Simulation summary

According to DFT (PBEsol), CsKNa2Se2 (No. 99) has a unit-cell volume of 184.8 Å³ and a number of atoms in the cell of 6.

At the DFT (r2SCAN) level, BaAu5 (No. 191) shows a unit-cell volume of 139.4 Å³ and a number of formula units Z of 1.

At the DFT (PBEsol) level, TiTaCo3Al3 (No. 25) shows a unit-cell volume of 106.0 Å³ and a number of atoms in the cell of 8.

At the DFT (PBE) level, NaYbSe2 (No. 166) shows a unit-cell volume (hexagonal axes) of 302.6 Å³, a number of atoms in the cell of 12 and a volume per atom of 25.22 Å³.

According to DFT (r2SCAN), Cu11Au7Si2 (No. 12) has a unit-cell volume of 1098 Å³ and a number of formula units Z of 4.

At the DFT (r2SCAN) level, gold monoselenide (AuSe) (No. 87) shows a unit-cell volume of 393.2 Å³, a number of atoms in the cell of 16 and a volume per atom of 24.57 Å³.

At the DFT (r2SCAN) level, CaIrO3-type Al2O3 (Cmcm) shows a unit-cell volume (20 atoms) of 163.4 Å³.

At the DFT (PBEsol) level, AlInGa4As6 (No. 8) shows a unit-cell volume of 564.9 Å³ and a number of formula units Z of 2.

According to PET-MAD-S 1.6 (machine-learned potential), ordered Sn0.5Ge0.5 (No. 166) has a unit-cell volume (hexagonal axes) of 353.5 Å³, a number of atoms in the cell of 12 and a volume per atom of 29.46 Å³.

At the SOGGA level, Pt2GeSn (No. 43) shows a unit-cell volume of 1159 Å³, a number of formula units Z of 16 and a volume per atom of 18.11 Å³.

According to SevenNet-0 (machine-learned potential), potassium tetrafluoromanganate(II) (K2MnF4) (No. 139) has a unit-cell volume (Z = 2) of 242.6 Å³.

At the r²SCAN+rVV10 level, K2CaHfSe4 (P2/m) shows a unit-cell volume (Z = 1) of 218.2 Å³ and a volume per atom of 27.28 Å³.

At the DFT (r2SCAN) level, AlS (R3m) shows a unit-cell volume (hexagonal axes) of 272.0 Å³, a number of formula units Z of 6 and a volume per atom of 22.67 Å³.

According to B1WC, Ba2InBiO6 (No. 225) has a unit-cell volume of 590.3 Å³ and a number of formula units Z of 4.

At the DFT (r2SCAN) level, NiCuZn2 (No. 59) shows a unit-cell volume (8 atoms) of 95.92 Å³.

According to DFT (PBE), CoPt (Pm-3m) has a unit-cell volume of 27.45 Å³, a number of formula units Z of 1 and a volume per atom of 13.73 Å³.

At the DFT (r2SCAN) level, Ca2AuN (No. 63) shows a unit-cell volume of 313.8 Å³ and a number of atoms in the cell of 16.

According to PET-MAD-S 1.6 (machine-learned potential), Pd2Pb3 (P-3m1) has a unit-cell volume of 120.1 Å³ and a number of formula units Z of 1.

According to DFT (r2SCAN), Bi2AsS (No. 166) has a unit-cell volume (hexagonal axes) of 314.4 Å³ and a number of atoms in the cell of 12.

At the DFT (PBE) level, CaCoGe2 (No. 71) shows a unit-cell volume (32 atoms) of 585.0 Å³.

At the r²SCAN+rVV10 level, ZnMoTeO6 (No. 18) shows a unit-cell volume (18 atoms) of 231.8 Å³.

According to DFT (r2SCAN), RhPtIn4 (P4/mmm) has a unit-cell volume of 128.8 Å³ and a number of atoms in the cell of 6.

According to PET-MAD-S 1.6 (machine-learned potential), ZrPtGa (No. 189) has a unit-cell volume (Z = 3) of 158.8 Å³.

According to DFT (r2SCAN), Ti6BAs2 (No. 189) has a unit-cell volume of 133.0 Å³, a number of atoms in the cell of 9 and a volume per atom of 14.78 Å³.